Simulation summary

When the magnesium cadmium mercury oxide MgCdHg$_3$O$_5$ (space group P1) is calculated with r2SCAN, the volume of the unit cell is 158.6 Å³ and the number of formula units Z is 1. When hydrogen bromide phase III is calculated with PET-MAD-S 1.6+D3(BJ) (machine-learned potential), the unit cell volume (Z = 4) is 179.7 Å³. We ran r2SCAN on Pb2SnZnS4 (space group P4/mmm) and found that its unit cell volume is 193.7 Å³ and its number of atoms in the cell is 8. When AsCd$_4$Cs$_2$Rb$_2$Sb$_3$ (space group I4mm) is calculated with r2SCAN, the cell volume V is 835.7 Å³ and the number of formula units Z is 2. When the silver arsenide Ag$_3$As$_{11}$ (space group Cm) is calculated with MACE-MPA-0 (machine-learned potential), the unit-cell volume is 720.4 Å³ and the number of formula units Z is 2. We ran PBEsol on intermetallic Mn$_2$FePtNi$_4$ (space group Cmmm) (remark: doubtful: it relaxed to a cell whose proportions differ from the given one's by over 8%) and found that its unit cell volume (16 atoms) is 184.5 Å³. We ran r2SCAN+U on Cs2Cu3FeF12 (space group C2/m) and found that its volume of the unit cell (36 atoms) is 547.2 Å³. When the potassium silver zinc fluoride K$_2$AgZnF$_6$ (space group P4/mmm) is calculated with r2SCAN, the volume of the conventional unit cell is 148.3 Å³, the number of formula units Z is 1 and the volume per atom is 14.83 Å³. We ran r2SCAN+SOC on VCu (space group Cmmm) and found that its unit cell volume (Z = 4) is 99.80 Å³ and its volume per atom is 12.47 Å³. We ran r2SCAN on intermetallic Zr$_2$Tl (space group P6$_3$/mmc) and found that its unit cell volume (Z = 2) is 135.4 Å³. We ran r2SCAN on Ag$_2$CdGeSe$_3$Te (space group Cm) and found that its cell volume (16 atoms) is 444.3 Å³ and its volume per atom is 27.77 Å³. When Ge5Sn (space group Imm2) is calculated with rev-vdW-DF2, the unit cell volume is 314.9 Å³ and the number of formula units Z is 2.